Computed values

Crystal, Space group, Method, Remark, Result
tetragonal Ti₅Co₂Zn₄ intermetallic, "I4/mmm, No. 139", DFT (r2SCAN), the magnetic order is undecided, total spin moment 0.00 μB per formula unit
rhombohedral calcium neptunium oxide Ca₃NpO₆, "R3̄, No. 148", r2SCAN+U, -, magnetic moment 0.00 μB/formula unit
trigonal aluminum titanium nitride AlTiN, "P3̄m1, No. 164", DFT (r2SCAN), the magnetic order is undecided, magnetic moment 0.4 μB per formula unit
Lu2Te4O11, C2/c, hybrid DFT (HSE06), -, net magnetic moment 0.00 μB/formula unit
KCrTe, P4/nmm, r2SCAN+rVV10, -, magnetic moment 0.00 μB per formula unit
monoclinic palladium manganese nickel sulfide Pd₆MnNiS₈, "P2/m, No. 10", hybrid DFT (HSE06), another spin order may be lower, magnetic moment per formula unit 4.77 μB
cubic Hf₃ZrTi₄Mn₄Ru₄, "P4̄3m, No. 215", DFT-PBEsol, another spin order may be lower, net magnetisation 1.09 μB per formula unit
triclinic Fe₂InI₆Cl₂, "P1, No. 1", r2SCAN+U+rVV10, -, net moment per formula unit 0.00 μB